Computed values

r2SCAN+U gives cubic Mg3VO4 in Pm-3m a ΔH_f of -2.80 eV atom⁻¹.
PET-OMat-S (machine-learned potential) predicts that tetragonal RuMnIr6 in P4/mmm has a ΔH_f of -0.11 eV atom⁻¹.